DFT-r2SCAN run on scheelite-type praseodymium arsenate, 600 K finished: cubic forces at classical thermal displacements percent of harmonic = 20, four phonon percent of heat carrying phonons scattering = 6, tunnelling percent of conductivity = 9
DFT-HSE06 run on monoclinic Sn2PtS3Se3 [Cm], +1% isotropic strain within the (001) plane finished: calculated smallest direct gap = 1.837 eV